Simulation summary

trigonal CaMg$_{2}$Bi$_{2}$ (space group No. 164) by r²SCANh → conventional cell volume 150.2 Å³, number of formula units Z 1
L12 TiPd$_{3}$ by r²SCAN+rVV10 → conventional cell volume 58.65 Å³, number of atoms in the cell 4, volume per atom 14.66 Å³
Ti4GeN2 (space group Cmcm) by r2SCAN meta-GGA → conventional cell volume 344.7 Å³, number of atoms in the cell 28, volume per atom 12.31 Å³
monoclinic La$_{2}$LuZr$_{5}$S$_{11}$ (space group No. 8) by r2SCAN meta-GGA → conventional cell volume (38 atoms) 805.2 Å³, volume per atom 21.19 Å³
orthorhombic WTe$_{2}$ (space group No. 31) by r2SCAN meta-GGA → conventional cell volume 334.3 Å³, number of formula units Z 4
rock-salt MnS by BEEF-vdW → conventional cell volume (Z = 4) 141.7 Å³
hexagonal Cs$_{2}$W$_{3}$O$_{9}$(TeO$_{3}$) (space group No. 173) by HSE06 hybrid DFT → conventional cell volume 594.4 Å³, number of formula units Z 2, volume per atom 16.51 Å³
Ti16Ge5N12 (space group P-6m2) by r2SCAN meta-GGA → conventional cell volume 373.6 Å³, number of atoms in the cell 33
tetragonal Nb$_{3}$Si$_{2}$ (space group No. 127) by MS-B86bl → conventional cell volume 158.3 Å³, number of formula units Z 2
monoclinic CaBiSe$_{2}$Br (space group No. 12) by MACE-MPA-0 (machine-learned potential) → conventional cell volume 628.6 Å³, number of atoms in the cell 20
orthorhombic InAl$_{3}$P$_{3}$As (space group No. 25) by DFT-LDA → conventional cell volume 173.5 Å³, number of formula units Z 1, volume per atom 21.69 Å³
hexagonal Li$_{2}$O$_{2}$ by r2SCAN meta-GGA → conventional cell volume 63.68 Å³, number of formula units Z 2, volume per atom 7.960 Å³
zinc-blende BP by AM05 → conventional cell volume (Z = 4) 92.65 Å³
tetragonal ScBa$_{2}$NbO$_{6}$ (space group No. 123) by r2SCAN meta-GGA → conventional cell volume (Z = 1) 140.7 Å³
half-Heusler TiPtSn (space group No. 216) by BEEF-vdW → conventional cell volume 244.8 Å³, number of atoms in the cell 12
rhombohedral Ni$_{3}$S$_{2}$ by BLYP → conventional cell volume (hexagonal axes) 216.8 Å³, number of atoms in the cell 15
cubic BaCaInGa (space group No. 216) by r2SCAN meta-GGA → conventional cell volume 505.4 Å³, number of formula units Z 4, volume per atom 31.59 Å³
trigonal Zr$_{4}$Al$_{2}$C$_{5}$ (space group No. 164) by r2SCAN meta-GGA → conventional cell volume (11 atoms) 138.3 Å³
hexagonal MoP (space group No. 194) by MACE-MPA-0 (machine-learned potential) → conventional cell volume (4 atoms) 56.77 Å³, volume per atom 14.19 Å³
orthorhombic SnS$_{2}$ (space group No. 72) by optB88-vdW → conventional cell volume 350.5 Å³, number of atoms in the cell 12, volume per atom 29.21 Å³
monoclinic In$_{2}$Ti$_{2}$O$_{7}$ (space group No. 12) by MACE-MPA-0 (machine-learned potential) → conventional cell volume 312.4 Å³, number of atoms in the cell 22
hexagonal Cs$_{3}$V$_{2}$Cl$_{9}$ (space group No. 194) by r²SCAN+U+rVV10 → conventional cell volume (28 atoms) 794.4 Å³
monoclinic Rb$_{2}$Cd$_{2}$PdBr$_{8}$ (space group No. 12) by r²SCAN+rVV10 → conventional cell volume 781.3 Å³, number of atoms in the cell 26
orthorhombic AlSi$_{6}$ (space group No. 38) by r2SCAN meta-GGA → conventional cell volume 3008 Å³, number of atoms in the cell 154
rock-salt RbBr (space group Fm-3m) by vdW-DF-cx → conventional cell volume 327.4 Å³, number of formula units Z 4
Na2AgSb (space group Cmcm) by DFT (PBE) → conventional cell volume 430.1 Å³, number of formula units Z 4, volume per atom 26.88 Å³
tetragonal UPt$_{2}$Ge$_{2}$ (space group No. 129) by DFT (PBEsol) → conventional cell volume 180.8 Å³, number of formula units Z 2, volume per atom 18.08 Å³
ZrW2NbC4 (space group C2/m) by vdW-DF2 → conventional cell volume (16 atoms) 190.7 Å³, volume per atom 11.92 Å³
ZnCdSi2O6 (space group Cm) by MACE-MPA-0 (machine-learned potential) → conventional cell volume 200.3 Å³, number of formula units Z 2
PrCo6Ga6 (space group #71) by DFT (PBE) → conventional cell volume (Z = 2) 365.3 Å³
orthorhombic BiGa$_{3}$O$_{6}$ (space group No. 57) by r²SCAN+rVV10 → conventional cell volume 432.4 Å³, number of formula units Z 4
monoclinic Ga$_{2}$Al$_{10}$AsP$_{7}$Sb$_{4}$ (space group No. 8) by PET-MAD-S 1.6 (machine-learned potential) → conventional cell volume (Z = 2) 1127 Å³